Calculated properties

## molybdenum dinitride (space group No. 227)
PET-MAD-S 1.6 (machine-learned potential) results
enthalpy of formation: -0.17 eV per atom

## In5Al2As4Bi3 (space group No. 160)
SevenNet-l3i5 (machine-learned potential) results
enthalpy of formation: -0.10 eV per atom

## LaMgCoGa2 (space group No. 123)
r2SCAN results
enthalpy of formation: -0.36 eV per atom

## CaCu2O3 (space group C2/c)
r2SCAN+U results
enthalpy of formation: -1.61 eV per atom